When Ti2W2Rh [I4/mmm] is calculated with r2SCAN, the E_hull is 0.0 meV per atom, the cohesion energy is 6.59 eV/atom, the density of states at the Fermi energy is 0.37 per eV per atom, the γ_bare is 4.30 mJ/(mol K²), the ρ is 12.22 g/cm³ and the ΔE_f with SOC is -0.432 eV/atom.
When Au5MnMg4 [P4/mmm, No. 123] is calculated with r2SCAN, the E_hull is 8 meV per atom, the cohesion energy is 3.27 eV/atom, the density of states at the Fermi energy is 0.29 per eV per atom, the γ_bare is 6.9 mJ/(mol K²), the ρ is 10.91 g/cm³ and the ΔE_f with SOC is -0.559 eV/atom.